HISS gives Pt2Mo [Immm] a density of states within about 0.2 eV of the Fermi energy of 0.458 states/eV per atom and an average v_F of 6.894 10⁵ m/s. DFT (PBEsol) predicts that Y4AsSb3 [Cmmm] has a density of states within about 0.2 eV of the Fermi energy of 0.148 states/eV per atom. DFT (PBEsol) gives CoIr2Fe [Pmmn] (+2% biaxial strain parallel to (001), zero out-of-plane strain) (remark: doubtful) a density of states within about 0.2 eV of the Fermi energy of 1.276 states/eV per atom and a ΔE vs. the undeformed cell of 20.33 meV/atom. hybrid DFT (HSE06) predicts that W3Ta [P4/mmm] (on the lattice of W3Mo) has a density of states within about 0.2 eV of the Fermi energy of 0.269 states/eV per atom and an average v_F of 9.430 10⁵ m/s. hybrid DFT (HSE06) predicts that CuNi2Ru [P-6m2] (+0.5% equibiaxial strain in (11-20)) has a density of states within about 0.2 eV of the Fermi energy of 0.627 states/eV per atom, an average v_F of 5.262 10⁵ m/s, a ΔE vs. the undeformed cell of 0.640 meV/atom and an average of the two in-plane principal stresses (tension taken as positive) of 1.729 GPa. DFT-LDA predicts that MnHg2CdS4 [Cm] (remark: not the ground state) has a density of states within about 0.2 eV of the Fermi energy of 0.042 states/eV per atom, a near-E_F spin polarization of 78.53 % and a largest single-site spin moment (m_max) of 4.538 Bohr magnetons. DFT (PBEsol) predicts that InGa2PBi2 [P3m1] has a density of states within about 0.2 eV of the Fermi energy of 0.162 states/eV per atom, a Hill shear modulus of 18.50 GPa, an E_VRH of 48.85 GPa, an elastic modulus C11 of 69.22 GPa, an elastic modulus C12 of 32.93 GPa and an elastic modulus C13 of 28.79 GPa. hybrid DFT (HSE06) gives Mn5Nb4Zr(101) [P4/mmm] (film thickness 11.9 Å) a density of states within about 0.2 eV of the Fermi energy of 0.319 states/eV per atom, a near-E_F spin polarization of -19.10 % and a largest single-site spin moment (m_max) of 4.190 Bohr magnetons. r2SCAN+D3(BJ) gives NiS2 [P63mc] (-3.6% uniaxial strain along [11-20], other dimensions held) a density of states within about 0.2 eV of the Fermi energy of 0.302 states/eV per atom, a ΔE vs. the undeformed cell of 13.45 meV/atom and a σ_uniaxial (tensile > 0) of -7.609 GPa. AM05 predicts that AuAg2InSn4 [P-3m1] has a density of states within about 0.2 eV of the Fermi energy of 0.468 states/eV per atom. hybrid DFT (HSE06) gives AlZnPdRh [P4mm] (lattice fixed to that of RhPdZnGa) a density of states within about 0.2 eV of the Fermi energy of 0.211 states/eV per atom and an average v_F of 8.167 10⁵ m/s. DFT-LDA gives Al2NbTi [Fm-3m] (remark: doubtful) a density of states within about 0.2 eV of the Fermi energy of 0.996 states/eV per atom. revTPSS predicts that CuSnAs2 [I-42d] has a density of states within about 0.2 eV of the Fermi energy of 0.504 states/eV per atom. DFT-LDA predicts that SnTe [Pnma] (at 4 GPa) has a density of states within about 0.2 eV of the Fermi energy of 0.077 states/eV per atom. SCAN+rVV10 predicts that YMg6Sr [P4/mmm] has a density of states within about 0.2 eV of the Fermi energy of 0.753 states/eV per atom. DFT (PBEsol) gives GaNiZr4N2 [P-6m2] (+0.75% equibiaxial strain in (0001)) a density of states within about 0.2 eV of the Fermi energy of 0.690 states/eV per atom, a ΔE vs. the undeformed cell of 1.493 meV/atom and an average of the two in-plane principal stresses (tension taken as positive) of 1.888 GPa.